DFT results

According to PBE, ZrSiC2 (P63mc) has a conventional cell volume (8 atoms) of 107.4 Å³.